Computed values

With r2SCAN+rVV10, we obtain for LiGaGeSi4As2 (R3m) (temperature: 300) a c-axis lattice thermal conductivity at 300 K from the Boltzmann transport equation with r2SCAN of 5.34 W/(m K).
Calculations on Li₂ThS₃ (C2/m) with r2SCAN shifted to the HSE06 gap yield a n(0) of 2.32, an electronic contribution to the dielectric constant of 5.39, a n(589 nm) of 2.44, a static electronic birefringence of 0.077, a birefringence (λ = 589 nm) of 0.088 and an Abbe value of 15.
With r2SCAN with HSE06 band edges, we obtain for V(Ga) in GaAl₃As₄ (P4̄3m) (in the growth that favours it most) a ΔEf(q = +3) with the Fermi energy at the VBM of 2.08 eV, a ΔEf(q = +2) with the Fermi energy at the VBM of 2.69 eV, a ΔEf(q = 0) with the Fermi energy at the VBM of 3.41 eV, a ΔEf(q = -1) with the Fermi energy at the VBM of 3.98 eV, a ΔEf(q = -2) with the Fermi energy at the VBM of 4.93 eV and a ΔEf(q = -3) with the Fermi energy at the VBM of 6.16 eV.
With r²SCAN, we obtain for Rb₂Ti₄H₃F₂₁ (P1̄) an electron effective mass mn* (density of states) of 33 m_e, an effective density of states in the conduction band at 300 K of 4.7e+21 per cm³, a splitting between the lowest and second-lowest conduction bands of 0.00 eV, a mdh* of 16 m_e, an effective density of states in the valence band at 300 K of 1.7e+21 per cm³ and an energy offset between the first and second valence bands of 0.05 eV.
Calculations on Fm-3m SrF2(111) on R-3c Al2O3(01-12), fit 2 with r2SCAN+rVV10 with HSE06 band edges yield a barrier height for holes going from SrF₂ to Al₂O₃ of -2.82 eV and a barrier height for electrons going from Al₂O₃ to SrF₂ of -1.94 eV.
Calculations on silver hexafluoroantimonate (P3̄1c) with r²SCAN yield a hull distance of 0.0 meV atom⁻¹, a cohesive energy per atom of 3.56 eV per atom, a crystal density of 4.48 g/cc and a SOC-corrected formation energy of -2.214 eV per atom. In the lab, AgSbF6 (KSbF6 type, cubic, Ia-3) shows a density of 4.75 g/cm³ (pycnometry).
With r²SCAN, we obtain for YZr₂Ir₃ (P4/mmm) an Ir-site μ_spin magnitude (incl. SOC) of 0.00 μB and a spin contribution to the total magnetic moment with SOC of 0.00 μB per formula unit.
Calculations on RbVS₂ (C2/c) with r2SCAN+rVV10 yield a me* along b of 4.4 m_e, an electron m* at 9° relative to the a axis of 5.5 m_e and a conduction-band effective mass at 9° from the normal to the (001) plane of 27 m_e.